First-principles data

At the r²SCAN level, the (1 0 2) surface plane of BaLa2MnS5 (space group I4/mcm) (terminated by La over S) shows a surface energy of 0.67 J/m2.